Simulation summary

Formula  Space group  Functional  Remark  Result
CsKPbBr4  I4mm  r2SCAN shifted to the HSE06 gap+SOC  -  calculated absorption onset relative to the band gap 0.00 eV; photon energy hν at the 10 per micron onset of direct absorption 3.26 eV; direct contribution to the absorption coefficient at 589 nm 4.7 per μm; ideal PCE at 0.5 μm absorber thickness (direct transitions only) 22.8 %
ordered USe₁.₅S₀.₅  C2/m, monoclinic  r2SCAN+rVV10 shifted to the HSE06 gap  -  calculated absorption onset relative to the band gap 0.25 eV; photon energy hν at the 10 per micron onset of direct absorption 2.07 eV; ideal PCE at 0.5 μm absorber thickness (direct transitions only) 18.3 %
Fe₃N₅Sr₃  P1̄, triclinic  r2SCAN shifted to the HSE06 gap  -  calculated absorption onset relative to the band gap 0.02 eV; photon energy hν at the 10 per micron onset of direct absorption 2.40 eV; direct contribution to the absorption coefficient at 589 nm 0.00 per μm; ideal PCE at 0.5 μm absorber thickness (direct transitions only) 19.7 %
CdKNaO₂  C2/m, monoclinic  r2SCAN shifted to the HSE06 gap  -  calculated absorption onset relative to the band gap 0.07 eV; photon energy hν at the 10 per micron onset of direct absorption 3.17 eV; direct contribution to the absorption coefficient at 589 nm 0.00 per μm; ideal PCE at 0.5 μm absorber thickness (direct transitions only) 16.7 %
Ca₃HLiP₂  Pnma, orthorhombic  r2SCAN shifted to the HSE06 gap  -  calculated absorption onset relative to the band gap 0.27 eV; photon energy hν at the 10 per micron onset of direct absorption 2.94 eV; direct contribution to the absorption coefficient at 589 nm 0.00 per μm; ideal PCE at 0.5 μm absorber thickness (direct transitions only) 9.5 %
HgAtF  P-1  r2SCAN shifted to the HSE06 gap+SOC  -  calculated absorption onset relative to the band gap 0.11 eV; photon energy hν at the 10 per micron onset of direct absorption 1.84 eV; direct contribution to the absorption coefficient at 589 nm 13 per μm; ideal PCE at 0.5 μm absorber thickness (direct transitions only) 22.1 %
PPuS₄  P1̄, triclinic  r2SCAN+rVV10 shifted to the HSE06 gap  -  calculated absorption onset relative to the band gap 0.02 eV; photon energy hν at the 10 per micron onset of direct absorption 4.25 eV; direct contribution to the absorption coefficient at 589 nm 0.00 per μm; ideal PCE at 0.5 μm absorber thickness (direct transitions only) 7.9 %
TlIn2PaBr8  P2/m  r2SCAN+rVV10 shifted to the HSE06 gap  -  calculated absorption onset relative to the band gap 0.24 eV; photon energy hν at the 10 per micron onset of direct absorption 2.01 eV; direct contribution to the absorption coefficient at 589 nm 7.1 per μm; ideal PCE at 0.5 μm absorber thickness (direct transitions only) 23.3 %
RaPb3Se4  Cmmm  r2SCAN shifted to the HSE06 gap+SOC  -  calculated absorption onset relative to the band gap 0.24 eV; photon energy hν at the 10 per micron onset of direct absorption 1.59 eV; direct contribution to the absorption coefficient at 589 nm 28 per μm; ideal PCE at 0.5 μm absorber thickness (direct transitions only) 16.0 %
F₈MgPd₂  C2/m, monoclinic  r2SCAN shifted to the HSE06 gap  -  calculated absorption onset relative to the band gap 0.08 eV; photon energy hν at the 10 per micron onset of direct absorption 3.28 eV; direct contribution to the absorption coefficient at 589 nm 0.00 per μm; ideal PCE at 0.5 μm absorber thickness (direct transitions only) 2.7 %
ClSbSe₂Sr₄  I4/mmm, tetragonal  r2SCAN+rVV10 shifted to the HSE06 gap  -  calculated absorption onset relative to the band gap 0.07 eV; photon energy hν at the 10 per micron onset of direct absorption 2.64 eV; direct contribution to the absorption coefficient at 589 nm 4.5 per μm; ideal PCE at 0.5 μm absorber thickness (direct transitions only) 25.9 %
C₂₁H₁₄O₂S  P2₁, monoclinic  r2SCAN+rVV10 shifted to the HSE06 gap  -  calculated absorption onset relative to the band gap 0.06 eV; photon energy hν at the 10 per micron onset of direct absorption 1.84 eV; direct contribution to the absorption coefficient at 589 nm 0.40 per μm; ideal PCE at 0.5 μm absorber thickness (direct transitions only) 15.5 %
N₄NpPm₂  Pbam, orthorhombic  r2SCAN shifted to the HSE06 gap  4f levels left out  calculated absorption onset relative to the band gap 0.62 eV; photon energy hν at the 10 per micron onset of direct absorption 3.42 eV; direct contribution to the absorption coefficient at 589 nm 0.00 per μm; ideal PCE at 0.5 μm absorber thickness (direct transitions only) 7.2 %
cadmium indium selenide  P4̄2m, tetragonal  r2SCAN+rVV10 shifted to the HSE06 gap  -  calculated absorption onset relative to the band gap 0.04 eV; photon energy hν at the 10 per micron onset of direct absorption 3.03 eV; direct contribution to the absorption coefficient at 589 nm 3.8 per μm; ideal PCE at 0.5 μm absorber thickness (direct transitions only) 24.9 %
BrCa₂P  R3̄m, rhombohedral  r2SCAN+rVV10 shifted to the HSE06 gap  -  calculated absorption onset relative to the band gap 0.35 eV; photon energy hν at the 10 per micron onset of direct absorption 2.94 eV; direct contribution to the absorption coefficient at 589 nm 0.00 per μm; ideal PCE at 0.5 μm absorber thickness (direct transitions only) 8.1 %
Ho5V2O12  P-1  r2SCAN+U shifted to the HSE06 gap  4f levels left out  calculated absorption onset relative to the band gap 0.00 eV; photon energy hν at the 10 per micron onset of direct absorption 1.80 eV; ideal PCE at 0.5 μm absorber thickness (direct transitions only) 11.8 %